MS1 predicts that PdPt₅Cu₄ (P2/m) (remark: doubtful: it includes the strain energy of another functional's geometry) has a mixing energy relative to Pt₃Cu₂ and Pd₃Cu₂ in the R3̄m structure of -20.97 meV atom⁻¹.
r2SCAN with HSE06 band edges predicts that a gallium atom occupying a germanium lattice site (Ga(Ge)) in α-Ge₃N₄ (6c site (0.09, 0.83, 0.3)) (remark: further charges may be stable) has a zero-phonon energy for electron capture at a centre of charge 0 of 2.82 eV, a Franck–Condon shift for electron capture at charge 0 of 0.72 eV, an average phonon energy for electron capture in charge state 0 of 58 meV, a lower limit on the Huang–Rhys factor for electron capture by a center of charge 0 of 12.4, a classical NMP barrier (e⁻ capture, initial charge state 0) of 1.53 eV and a PL band maximum ħω_max for radiative capture of a CBM electron in charge state 0 of 2.10 eV.
HSE06 gives NaPbScCl6 (P-31c) a calculated band gap Eg of 5.0 eV.
r2SCAN+U gives the (100) surface of SrMo2O2(P2O7)2 (P21/c) (ending in O over half a plane of O, O, Mo and P) a filled surface-state position with respect to the VB maximum of 0.15 eV and a mean tensile surface stress (τ11 + τ22)/2 of -0.7 N/m.
r2SCAN+rVV10 gives non-crystalline As₉Sb₁₉Te₆₅Se₇ (at.%) (remark: a learned potential made the glass; this method failed its lab check; its conductivities tend to be low) a harmonic Allen-Feldman heat conductivity at 300 K of 0.148 W m⁻¹ K⁻¹ and a coefficient of thermal diffusivity at 300 K of 0.127 mm²/s.
r2SCAN+U predicts that ScTi₃O₈ (P1̄) has a crystallographic density Dx of 3.65 g/cm3 and a ΔE vs. competing phases of 107 meV atom⁻¹.
r2SCAN gives CsTh₂(PO₄)₃ (C2/c) a frequency of the strongest IR mode of 1076 cm⁻¹, a maximum IR mode intensity of 2646 km/mol, a total infrared intensity of 15137 km/mol and a highest polar LO phonon frequency of 1181 cm⁻¹.
r2SCAN with spin–orbit coupling gives electrons in SrBiCuOSe₂ (P2₁/m) (remark: The undoped crystal's own electrons and holes change the coefficient by 10 μV/K or more up to 10¹⁹ per cm³ at 900 K, and the second set's often at heavier doping and lower temperature too. Those values hang on the gap, and on giving electrons and holes the same relaxation time. r2SCAN usually makes a gap too narrow. HSE06 gives these bands a gap of 1.40 eV) a thermopower S with 1e+18 carriers/cm³ at 900 K of -366 μV K⁻¹, a thermopower S with 1e+19 carriers/cm³ at 900 K of -417 μV K⁻¹, a thermopower S with 1e+20 carriers/cm³ at 900 K of -235 μV K⁻¹ and a thermopower S with 1e+21 carriers/cm³ at 900 K of -49 μV K⁻¹.
OFR2 gives A15 Nb₃Si (-1.5% (001) biaxial strain) a calculated band gap Eg of 0.0 eV. Experimentally, unstrained Nb3Si (A15, Pm-3n) has a band gap of 0 eV (a metal, no gap).
r2SCAN+rVV10 predicts that CsHoZnSe₃ (Cmcm) (at T = 300 K) has a lattice thermal conductivity (kL) of 1.6 W m⁻¹ K⁻¹, a phonon thermal conductivity of the isotopically pure crystal of 1.6 W m⁻¹ K⁻¹, a κ_lat (grain size 100 nm) of 1.3 W m⁻¹ K⁻¹, a phononic thermal diffusivity of 1.2 mm²/s, a CV of 1.37 MJ/(m³ K) and a heat-capacity-weighted anharmonic linewidth (% of frequency) of 1.8.
HSE06 gives Eu on Si's site in amorphous Si3N4 (remark: this method missed its lab check in oxides; a learned potential made the glass) a std. dev. over sites, vertical level vs. VBM, 0 → -1 of 0.40 eV, a std. dev. over sites, vertical level vs. VBM, -1 → -2 of 0.61 eV and a std. dev. over sites, vertical level vs. VBM, -2 → -1 of 0.66 eV.
HSE06 gives RbAgRhF6 (P312) a calculated minimum direct energy gap of 1.51 eV.